Calculated properties

1. orthorhombic LaMnSbTe [Pmmn]: r2SCAN+rVV10 total spin moment 0.00 μB per formula unit
2. triclinic NbS₂I₂ [P-1]: r2SCAN+rVV10 total spin moment 0.00 μB per formula unit
3. monoclinic WO2 [P21/c]: r2SCAN+U (remark: in its own antiferromagnetic order) net magnetic moment 0.00 μB/formula unit
4. orthorhombic MnCoB (manganese cobalt boride) [Cmcm]: DFT (r2SCAN) magnetic moment per formula unit 4.44 μB
5. monoclinic CaMn(SeO₃)₂ [Pc]: r2SCAN+U total spin moment per formula unit 0.00 μB
6. trigonal MgZr₂H₆ (magnesium zirconium hydride) [P-3m1]: DFT (r2SCAN) net moment per formula unit 0.00 μB
7. Ag5Hf2F13 [P1]: r2SCAN+rVV10 total spin moment per formula unit 0.00 μB
8. triclinic BaVSe₄ (barium vanadium selenide) [P1]: DFT (r2SCAN) net moment per formula unit 0.00 μB
9. trigonal TiMoCN [P-3m1]: hybrid DFT (HSE06) (remark: another spin order may be lower) magnetic moment 0.92 μB per formula unit
10. cubic Cu₂Hg₂SF₆ [Fd-3m]: DFT (r2SCAN) magnetic moment 2.00 μB per formula unit
11. KP2 [R-3m]: DFT (r2SCAN) magnetic moment 0.00 μB/formula unit
12. orthorhombic FeTaSe₄ (iron tantalum selenide) [Cmmm]: DFT-PBE (remark: not the ground state) total magnetic moment 1.67 μB per formula unit
13. tetragonal Pt₄Cu₃Al intermetallic [I4/mmm]: DFT (r2SCAN) net moment per formula unit 0.00 μB
14. orthorhombic HgIBr [P2₁2₁2₁]: r2SCAN+rVV10 net magnetic moment 0.00 μB/formula unit
15. rhombohedral Cs₃Y₃PuSe₈ (cesium yttrium plutonium selenide) [R-3m]: r2SCAN+rVV10 magnetic moment 0.00 μB/formula unit
16. orthorhombic SmRhIn₂ intermetallic [Cmcm]: DFT-PBE (remark: 4f moments left out) net moment per formula unit 0.00 μB
17. trigonal LiRhO₂ (lithium rhodium oxide) [P-3m1]: r2SCAN+rVV10 total spin moment 0.00 μB/formula unit
18. rhombohedral PtTe (platinum telluride) [R-3m]: r2SCAN+D4 total magnetic moment per formula unit 0.00 μB
19. rhombohedral NaVS₂ (sodium vanadium sulfide) [R3m]: DFT (r2SCAN) total magnetic moment per formula unit 0.00 μB
20. tetragonal Ta₄VFe₅ intermetallic [P4/mmm]: optB86b-vdW (remark: another spin order may be lower) magnetic moment 4.51 μB/formula unit
21. Ba3Pd3Al2 [P-62m]: vdW-DF3-opt2 magnetic moment per formula unit 0.00 μB
22. Mn2O3 [R-3]: DFT-PBEsol (remark: other calculations of this phase find no net moment) net moment 7.9 μB/formula unit
23. orthorhombic MgIrO₄ (magnesium iridium oxide) [Cmmm]: DFT (r2SCAN) total spin moment per formula unit 1.00 μB
24. Sr2CrTaO6 [P4/mcc]: LAK (remark: not the ground state) total magnetic moment 3.0 μB/formula unit
25. monoclinic MnAsSe₃ [C2/m]: r2SCAN+rVV10 total spin moment 0.00 μB per formula unit
26. Y5Mo2O12 [C2/m]: r2SCAN+rVV10 (remark: the magnetic order is undecided) total spin moment 1.00 μB/formula unit
27. W5Si [P4/mmm]: DFT (r2SCAN) magnetic moment per formula unit 0.00 μB
28. rhombohedral BaAl₂H₈ (barium aluminum hydride) [R-3m]: DFT (r2SCAN) total magnetic moment per formula unit 0.00 μB
29. hexagonal Mn₂P (manganese phosphide) [P-62m]: optB86b-vdW magnetic moment 3.47 μB per formula unit
30. monoclinic MnAt₂ [C2/m]: MS1 magnetic moment 0.00 μB per formula unit
31. monoclinic PdFe₂ intermetallic [C2/c]: DFT-PBE (remark: another spin order may be lower) total spin moment 5.78 μB/formula unit
32. GaSbO4 [Cmmm]: DFT (r2SCAN) net moment per formula unit 0.00 μB